Computed values

| Compound | Space group | Case | Functional | Remark | Result |
|---|---|---|---|---|---|
| LaAsO4 | I41/a | Si on As's site | r2SCAN with HSE06 band edges | - | emission width at 300 K (electron capture at charge 0) 0.73 eV |
| GaN | - | pair made of a fluorine interstitial defect and a scandium-for-gallium substitution | HSE06 hybrid DFT | Sc_Ga–F_i(+1) can rearrange into a lower defect; Sc_Ga–F_i can rearrange into a lower defect; the host may rearrange around Sc_Ga–F_i(+1); F_i can rearrange into a lower defect | binding energy (positive if they attract) (Sc_Ga(0) + F_i(+1) → Sc_Ga–F_i(+1)) 0.46 eV |
| NpYPb2O6 | P21/c | - | r2SCAN+U | - | magnetic moment 0.0 μB/atom |
| Al2SeSCl2 | P-1 | - | HSE06+D3 | - | lowest optical phonon at the zone centre (negative if imaginary) 52.51 cm⁻¹ |
| Mg2AsI | R-3m | - | r2SCAN+rVV10 | - | energy above hull 68 meV/atom; cohesive energy 2.91 eV/atom; density 4.21 g/cm³; formation energy with spin-orbit coupling -0.871 eV/atom |
| Sr3W2O9 | C2/c | - | AMSET (on r2SCAN's bands) | - | mobility of electrons in the photodiode 6.8 cm²/(V s); mobility of holes in the photodiode 2.3 cm²/(V s) |
| CdYCsTe3 | Cmcm | absolute temperature 300 K | r2SCAN+rVV10 | - | median speed (heat carriers along the worst direction) 0.73 km/s; median lifetime (heat carriers along the worst direction) 13 ps |
| Rb2PtI6O18 | R-3 | - | r2SCAN meta-GGA | - | energy above hull 0.0 meV/atom; cohesive energy 3.03 eV/atom; density 5.42 g/cm³; formation energy with spin-orbit coupling -0.584 eV/atom |
| Hg2CuBS4 | I-4 | absolute temperature 300 K | r2SCAN meta-GGA | - | median free path (heat carriers) 22 nm; median speed (heat carriers) 1.7 km/s; median lifetime (heat carriers) 9.9 ps |
| IrZrSi | P-62m | - | r2SCAN meta-GGA | - | electrons per atom (filled shells, Zr 4d) 3.1; band centre from the Fermi level (filled shells, Zr 4d) -2.94 eV; electrons per atom (filled shells, Ir 5d) 8.0; band centre from the Fermi level (filled shells, Ir 5d) -3.60 eV; electrons per atom (filled shells, Si 3p) 3.0; band centre from the Fermi level (filled shells, Si 3p) -4.05 eV |
| FeTm6Sb2 | P-62m | - | r2SCAN+rVV10 | - | interband ε2 (3 eV) 13; interband ε2 (5 eV) 8.4 |
| La6SiSb2S3 | C2/m | - | r2SCAN+rVV10 | - | calculated band gap 0.0 eV |
| 2H-WSe2 | - | pair made of a vacant selenium site and an oxygen-for-selenium substitution | r2SCAN meta-GGA | - | transition level above valence band (0/-1) 0.96 eV |
| Ti4CN3 | Cmmm | - | r2SCAN meta-GGA | - | lattice constant a 6.033 Å; lattice constant b 8.526 Å; lattice constant c 3.010 Å; density 5.266 g/cm³; mean distance to the nearest neighbour 2.121 Å |
| Y3SeS2 | P-3m1 | - | r2SCAN meta-GGA | - | resistivity times mean free path, ρλ (along c) 13.84 10⁻¹⁶ Ω m² |
| ordered In0.25Ga0.75As0.5Sb0.5 | Amm2 | - | r2SCAN meta-GGA | - | formation energy -0.3 eV/atom |